Calculated properties

According to r²SCAN+rVV10, orthorhombic BaY₂ZnO₅ (Pnma) has a unit cell volume of 492.5 Å³ and a number of atoms in the cell of 36.
According to HSEsol, trigonal CsBa₂BiCl₂ (P-3m1) has a unit cell volume of 241.9 Å³ and a number of atoms in the cell of 6.
At the hybrid DFT (HSE06) level, trigonal Cd₂Hg₂SSe₃ (P3m1) shows a unit cell volume of 226.8 Å³ and a number of formula units Z of 1.
According to PET-OMat-S (machine-learned potential), In3Ga2AsSb4 (R3m) has a unit cell volume (hexagonal axes) of 975.8 Å³, a number of formula units Z of 3 and a volume per atom of 32.53 Å³.
At the DFT (r2SCAN) level, orthorhombic La₄Ga₃Ge (Pmm2) shows a unit cell volume (Z = 1) of 222.8 Å³ and a volume per atom of 27.85 Å³.
At the DFT (PBEsol) level, orthorhombic WIrCo₂ (Amm2) shows a unit cell volume of 198.2 Å³ and a number of atoms in the cell of 16.
According to DFT (r2SCAN), orthorhombic In₃GaAs₂Sb₂ (Amm2) has a unit cell volume of 484.5 Å³ and a number of formula units Z of 2.
At the r²SCAN+rVV10 level, triclinic Ir₂Pt₂Cu₃ (P-1) shows a unit cell volume of 93.91 Å³ and a number of formula units Z of 1.
According to DFT (r2SCAN), tetragonal Ba₄HgGa (P4/mmm) has a unit cell volume of 269.8 Å³ and a number of atoms in the cell of 6.
According to DFT (r2SCAN), Cd3S2Te (P3m1) has a unit cell volume (Z = 1) of 170.6 Å³.
According to DFT (LDA), tetragonal TaVO₅ (I4mm) has a unit cell volume (Z = 2) of 233.7 Å³.
At the PET-OMat-S (machine-learned potential) level, kesterite CZTSe (I-4) shows a unit cell volume (Z = 2) of 382.2 Å³ and a volume per atom of 23.89 Å³.
According to DFT (PBEsol), hexagonal Hf₄GaGeSi₂ (P-6m2) has a unit cell volume of 154.1 Å³, a number of atoms in the cell of 8 and a volume per atom of 19.26 Å³.
According to r²SCAN+rVV10, Zr2Al (P-62m) has a unit cell volume of 125.8 Å³, a number of formula units Z of 2 and a volume per atom of 20.96 Å³.
At the DFT (PBEsol) level, La2Ti2O7 (Cmc21) shows a unit cell volume (44 atoms) of 547.1 Å³.
At the r²SCAN+D3(BJ) level, SnZrBr6 (C2/m) shows a unit cell volume (Z = 2) of 528.8 Å³ and a volume per atom of 33.05 Å³.